hexagonal MnNb2N3 (space group P63/mcm, no. 193) by r2SCAN meta-GGA -> unit cell volume 251.5 Å³, number of atoms in the cell 24, volume per atom 10.48 Å³
SrAu2Bi2 (space group I4/mmm) by r2SCAN+rVV10 -> unit cell volume (10 atoms) 276.1 Å³
tetragonal Pd5GaPb (space group P4/mmm, no. 123) by r2SCAN meta-GGA -> unit-cell volume 116.5 Å³, number of formula units Z 1
CsCl-type LaIn (space group Pm-3m) by r2SCAN meta-GGA -> volume of the unit cell (Z = 1) 61.94 Å³, volume per atom 30.97 Å³